First-principles data

When KZrF5 [Immm] is calculated with BLYP+U, the volume of the unit cell is 303.1 Å³ and the number of atoms in the cell is 14. We ran LDA on cubic strontium stannate and found that its volume of the unit cell (Z = 1) is 64.48 Å³. We ran r²SCAN on titanium molybdenum nitride (Ti$_{3}$MoN$_{2}$) [Imm2, No. 44] and found that its volume of the unit cell (12 atoms) is 149.7 Å³. When Au$_{2}$Al intermetallic [Cmc2$_{1}$, No. 36] is calculated with PET-OMat-S (machine-learned potential), the volume of the unit cell (Z = 4) is 210.0 Å³. We ran HISS on silica [P1, No. 1] and found that its volume of the unit cell is 204.0 Å³, its number of atoms in the cell is 12 and its volume per atom is 17.00 Å³. We ran r²SCAN on Ni$_{2}$RhIn intermetallic [F$\bar{4}$3m, No. 216] and found that its volume of the unit cell (16 atoms) is 219.8 Å³ and its volume per atom is 13.74 Å³. When yttrium monosilicide [P2$_{1}$/m, No. 11] is calculated with r²SCAN+SOC, the volume of the unit cell (Z = 2) is 86.92 Å³. We ran SevenNet-l3i5 (machine-learned potential) on barium cadmium oxide (BaCdO$_{2}$) [R$\bar{3}$m, No. 166] and found that its volume of the unit cell (hexagonal axes, 12 atoms) is 207.7 Å³. When lutetium bismuth oxide (LuBiO$_{4}$) [C2/c, No. 15] is calculated with r²SCAN, the volume of the unit cell (24 atoms) is 305.2 Å³. We ran MACE-MPA-0 (machine-learned potential) on HfSiC$_{2}$ [P6$_{3}$mc, No. 186] (remark: doubtful: it relaxed to a cell whose proportions differ from the given one's by over 8%) and found that its volume of the unit cell (8 atoms) is 104.4 Å³. We ran HSE on HgSb$_{2}$S$_{2}$Cl$_{2}$ [C2/m, No. 12] (remark: doubtful: it relaxed to a cell whose proportions differ from the given one's by over 8%) and found that its volume of the unit cell is 431.6 Å³ and its number of formula units Z is 2. We ran GGA-PBEsol on V$_{2}$PtAuNi$_{8}$ intermetallic [P$\bar{4}$m2, No. 115] and found that its volume of the unit cell (Z = 1) is 139.5 Å³ and its volume per atom is 11.62 Å³. When lithium zirconium rhodium silicide (LiZrRhSi) [F$\bar{4}$3m, No. 216] is calculated with r²SCAN-L, the volume of the unit cell is 235.3 Å³, the number of atoms in the cell is 16 and the volume per atom is 14.70 Å³. When barium copper plutonium oxide (Ba$_{3}$Cu$_{2}$PuO$_{9}$) [C2/m, No. 12] is calculated with r²SCAN+U, the volume of the unit cell (30 atoms) is 417.6 Å³ and the volume per atom is 13.92 Å³. When zirconium lead antimonide (Zr$_{5}$Pb$_{3}$Sb) [P6$_{3}$/mcm, No. 193] is calculated with r²SCAN, the volume of the unit cell is 416.2 Å³, the number of formula units Z is 2 and the volume per atom is 23.12 Å³. We ran PET-OMat-S (machine-learned potential) on Ag₃AuTe₂ [R32, #155] and found that its volume of the unit cell (hexagonal axes, 18 atoms) is 467.8 Å³.